First-principles data

r²SCAN gives the O vacancy complexed with a F substitutional on O (V(O)–F(O)) in ferroelectric orthorhombic hafnium(IV) oxide a metastable transition level above valence band (-1/-2) of 4.54 eV and a metastable transition level above valence band (-2/-3) of 4.49 eV.
B3PW91 predicts that Li2TiF6 (lithium hexafluorotitanate) (Fm-3m) has a calculated smallest direct gap of 7.364 eV and a median energy of the optical transitions of 11.61 eV.
r2SCAN + spin-orbit coupling gives Ni4Rh3Zn (I4/mmm) a spin magnetisation of 0.65 T.
HSE06 gives Sc2GaAl2N5 (R3m) a formation energy of -1.3 eV/atom.
r2SCAN+rVV10 with HSE06 band edges gives P4/nmm PbBrF(001) on Fm-3m SnF3(100) a valence offset (film less substrate) of 0.600 eV and a conduction offset (film less substrate) of -0.110 eV.
r²SCAN predicts that Sc4Mg3Sn (R-3m) has a plasma frequency of 2.65 eV, a rms Fermi velocity of 2.99 ×10⁵ m/s, a resistivity times mean free path of 22.4 ×10⁻¹⁶ Ω m², a lowest plasma frequency of 2.63 eV, a highest plasma frequency of 2.67 eV and a resistivity times mean free path along best axis of 21.9 ×10⁻¹⁶ Ω m².
r²SCAN gives YCuZn2 (Cmcm) a mean Bader basin volume (Y) of 15.8 Å³, a mean Bader basin volume (Cu) of 17.1 Å³ and a mean Bader basin volume (Zn) of 18.0 Å³.
r²SCAN gives a (103) slab of La2Sc2Sn2O (I4/mmm) (a half layer of ScO termination above Sn) a work function of 3.5 eV.